DFT results

Calculations on electron carriers in orthorhombic ordered GeTe0.8S0.2 (Imm2) with r2SCAN with spin–orbit coupling (remark: The undoped crystal's own electrons and holes change the coefficient by 10 μV/K or more up to 10¹⁹ per cm³ at 600 K and up to 10²⁰ at 900 K, and the second set's often at heavier doping and lower temperature too. Those values, of which some even have their sign reversed, hang on the gap, and on giving electrons and holes the same relaxation time. r2SCAN usually makes a gap too narrow. HSE06 gives these bands a gap of 0.47 eV) yield a maximum S²σ/τ at 300 K for abs(S) ≥ 100 μV/K of 9.5 ×10¹⁰ W/(m K² s).
With HSE06 with spin–orbit coupling, we obtain for electron carriers in rhombohedral Sn2O3 (tin oxide) (R-3) a (PF/τ)_max (300 K) of 36 ×10¹⁰ W/(m K² s), a (PF/τ)_max (600 K) of 67 ×10¹⁰ W/(m K² s) and a (PF/τ)_max (900 K) of 85 ×10¹⁰ W/(m K² s).